First-principles data

Compound; Symmetry; Method; Density [g/cm³]; Cohesive energy [eV/atom]; States at Fermi level [per eV per atom]
monoclinic KSc2W6Si6N18; C2/m; r²SCAN; 6.72; 6.31; 0.17
triclinic Ti8Ta5N15 (titanium tantalum nitride); P-1; r²SCAN; 8.57; 6.97; 0.24